Simulation summary

- NaCs2SbSe4 [I-42m]: vdW-DF3-opt1 lowest zone-centre optic mode frequency (negative when imaginary) 37.18 1/cm
- Mo4Nb3 [R3m]: PBEsol lowest zone-centre optic mode frequency (negative when imaginary) 166.4 1/cm, phonon-limited basal-plane resistivity at 300 K 5.514 μΩ·cm, ρ_ph(300 K) along c 6.085 μΩ·cm, electron-phonon mass enhancement parameter λ 0.266, electron mean free path (EMFP) at 300 K 15.25 nm
- Al5InAs6 [C222]: HSE06 lowest zone-centre optic mode frequency (negative when imaginary) 72.86 1/cm
- ordered Ba0.5Sr0.5Te [R-3m], uniaxial [11-20] strain of -1.5%: PBEsol lowest zone-centre optic mode frequency (negative when imaginary) 79.99 1/cm, relative permittivity ε_r (electronic contribution, averaged over directions) 6.303, zero-frequency electronic refractive index (directional average) 2.511
- PdNiVTi5 [Pmm2], biaxial ε_∥ = +3%, (100) plane: PBEsol lowest zone-centre optic mode frequency (negative when imaginary) 137.1 1/cm
- Ta2Se [P4/nmm], uniaxial [110] strain of -2.4%: rVV10 lowest zone-centre optic mode frequency (negative when imaginary) 41.98 1/cm
- SnAgPd2 [Fm-3m]: SevenNet-0 (machine-learned potential) lowest zone-centre optic mode frequency (negative when imaginary) 78.31 1/cm
- NiRuW2 [Pmm2], uniaxial [001] strain of -1%: PBEsol lowest zone-centre optic mode frequency (negative when imaginary) 76.75 1/cm
- AuNa3Se2 [R-3c]: WC lowest zone-centre optic mode frequency (negative when imaginary) 50.65 1/cm
- FeCoScGe2 [I-4m2]: LDA lowest zone-centre optic mode frequency (negative when imaginary) 147.3 1/cm
- Al3P2As [C222], external pressure of 4.5 GPa: PBEsol lowest zone-centre optic mode frequency (negative when imaginary) 92.27 1/cm, average κ_L at 300 K 34.17 W/m-K, orientation-averaged phonon thermal conductivity at 300 K for isotopically pure material 34.17 W/m-K
- SnCdSe2 [P4/mmm]: PBEsol lowest zone-centre optic mode frequency (negative when imaginary) 40.51 1/cm
- AlCu2Pt [P4/mmm]: EAM (force field) (remark: doubtful: it relaxed to a cell whose proportions differ from the given one's by over 8%) lowest zone-centre optic mode frequency (negative when imaginary) 122.4 1/cm
- Pb4CGe3 [P-4m2], +1.5% biaxial strain in the (001) plane: HSE06 lowest zone-centre optic mode frequency (negative when imaginary) 30.27 1/cm
- Ni2GeO4 [Fd-3m], biaxial ε_∥ = +2%, (001) plane: PBEsol0 lowest zone-centre optic mode frequency (negative when imaginary) 158.4 1/cm
- Nb4CN3 [Pmm2]: PBEsol lowest zone-centre optic mode frequency (negative when imaginary) 210.9 1/cm, electron-phonon mass enhancement parameter λ 0.211, electron mean free path (EMFP) at 300 K 8.813 nm
- ordered In0.8Al0.2P0.8Sb0.2 [Imm2], +1.5% [010] uniaxial strain, lateral dimensions fixed: PBEsol lowest zone-centre optic mode frequency (negative when imaginary) 35.80 1/cm
- ZnRhV [P4/nmm]: vdW-DF3-opt2 lowest zone-centre optic mode frequency (negative when imaginary) 98.21 1/cm
- AgMgRhH6 [F-43m], on the lattice of NaMgRhH6: PBEsol lowest zone-centre optic mode frequency (negative when imaginary) -344.2 1/cm, relative permittivity ε_r (electronic contribution, averaged over directions) 6.204, zero-frequency electronic refractive index (directional average) 2.491, Δn (n_e − n_o) 0.000
- Au2Pt [C2/m]: PBEsol lowest zone-centre optic mode frequency (negative when imaginary) 79.05 1/cm
- ScYGe2O7 [C2], biaxial ε_∥ = -0.8%, (001) plane: HSE06 lowest zone-centre optic mode frequency (negative when imaginary) 93.53 1/cm
- In2Hf [P4/mmm]: HSE06 lowest zone-centre optic mode frequency (negative when imaginary) 64.90 1/cm
- ordered IrNiGe0.5Si0.5 [P4mm]: PBEsol lowest zone-centre optic mode frequency (negative when imaginary) 75.75 1/cm
- SnZrScN [P-3m1]: HSE06 lowest zone-centre optic mode frequency (negative when imaginary) 65.19 1/cm
- NiB [Pnma]: SevenNet-0 (machine-learned potential) lowest zone-centre optic mode frequency (negative when imaginary) 93.06 1/cm
- GaIn2Y2N5 [R-3m]: MACE-MPA-0 (machine-learned potential) lowest zone-centre optic mode frequency (negative when imaginary) 55.08 1/cm
- TlLiO2 [P3m1]: PET-OMAD-S (machine-learned potential) lowest zone-centre optic mode frequency (negative when imaginary) 160.0 1/cm
- CuO [P42/mmc], -1.6% uniaxial strain along [100]: PET-MAD-S 1.6 (machine-learned potential) lowest zone-centre optic mode frequency (negative when imaginary) 168.1 1/cm
- Mg3CdSSeTe2 [Cm], at 3 GPa: r²SCAN lowest zone-centre optic mode frequency (negative when imaginary) 51.73 1/cm, relative permittivity ε_r (electronic contribution, averaged over directions) 5.065, zero-frequency electronic refractive index (directional average) 2.251
- BeZn3Se2Te2 [Pmm2]: PBEsol lowest zone-centre optic mode frequency (negative when imaginary) 48.03 1/cm, relative permittivity ε_r (electronic contribution, averaged over directions) 7.949, zero-frequency electronic refractive index (directional average) 2.820
- ordered Mg0.4Zn0.6Te [I-4m2], uniaxial [110] strain of -0.75%: r²SCAN lowest zone-centre optic mode frequency (negative when imaginary) 34.75 1/cm, relative permittivity ε_r (electronic contribution, averaged over directions) 6.544, zero-frequency electronic refractive index (directional average) 2.558
- Li2AgAsS4 [I-42m], +4.5% biaxial strain in the (100) plane, other dimensions held: PBEsol lowest zone-centre optic mode frequency (negative when imaginary) 55.51 1/cm, relative permittivity ε_r (electronic contribution, averaged over directions) 6.156, zero-frequency electronic refractive index (directional average) 2.481